First-principles data

| compound | space group | functional | free-carrier plasma frequency [eV] | RMS Fermi velocity [×10⁵ m/s] | electrical resistivity times electron MFP [×10⁻¹⁶ Ω m²] | smallest principal plasma frequency [eV] | highest plasma frequency ωp in any direction [eV] | product of resistivity and electron mean free path along the most favourable axis [×10⁻¹⁶ Ω m²] |
|---|---|---|---|---|---|---|---|---|
| WMnFe | Imma | r²SCAN | 1.90 | 1.41 | 21.6 | 1.65 | 2.12 | 18.7 |